formula & symmetry & theory & result \\
\hline
Al4PAsSb2 & Amm2 & DFT (r2SCAN) & volume of the conventional unit cell 405.9 Å³; number of formula units Z 2 \\
tetragonal SnTiO3 & - & r²SCAN+U & volume of the conventional unit cell 66.40 Å³; number of formula units Z 1 \\
Ta3WC4 & P3m1 & DFT (r2SCAN) & volume of the conventional unit cell (8 atoms) 87.84 Å³ \\
monoclinic lithium zirconate & No. 15 & r²SCANh & volume of the conventional unit cell (24 atoms) 241.2 Å³ \\
LaH3 & Fm-3m & DFT (r2SCAN) & volume of the conventional unit cell 173.0 Å³; number of atoms in the cell 16 \\
Zr2Cs3Cl9 & No. 167 & r²SCAN+rVV10 & volume of the conventional unit cell (hexagonal axes, Z = 6) 2483 Å³ \\
calcium bismuthide (Ca3Bi2) & No. 167 & r²SCAN+rVV10 & volume of the conventional unit cell (hexagonal axes) 1154 Å³; number of atoms in the cell 30; volume per atom 38.48 Å³ \\
CrAlO4F & No. 12 & r²SCAN+rVV10 & volume of the conventional unit cell 360.4 Å³; number of atoms in the cell 28 \\
Nb4Bi5AgO18 & No. 8 & hybrid DFT (HSE06) & volume of the conventional unit cell 773.4 Å³; number of atoms in the cell 56 \\
Li3Ca3CdPb & R-3m & DFT (PBEsol) & volume of the conventional unit cell (hexagonal axes) 645.6 Å³; number of atoms in the cell 24 \\
high-temperature clinoenstatite (magnesium metasilicate) & - & SevenNet-l3i5+D3(BJ) (machine-learned potential) & volume of the conventional unit cell (Z = 8) 433.7 Å³ \\
CoBaS2O8 & No. 12 & DFT (PBEsol) & volume of the conventional unit cell 327.6 Å³; number of atoms in the cell 24; volume per atom 13.65 Å³ \\
LaLuO3 & R-3c & DFT (PBE) & volume of the conventional unit cell (hexagonal axes) 444.5 Å³; number of atoms in the cell 30 \\
ordered Hg0.4Zn0.6S0.4Te0.6 & No. 160 & DFT (PBEsol) & volume of the conventional unit cell (hexagonal axes) 806.8 Å³; number of atoms in the cell 30; volume per atom 26.89 Å³ \\
disodium cyanamide (Na2CN2) & No. 12 & DFT (PBEsol) & volume of the conventional unit cell (10 atoms) 128.3 Å³ \\
La4Ag3Au & Pm & SevenNet-l3i5 (machine-learned potential) & volume of the conventional unit cell (Z = 1) 231.7 Å³; volume per atom 28.97 Å³ \\